First-principles data

NaSi2BO6 (C2, no. 5)
functional: r2SCAN meta-GGA
density: 3.55 g/cm³
energy above competing phases: 158 meV/atom
cohesive energy: 6.02 eV/atom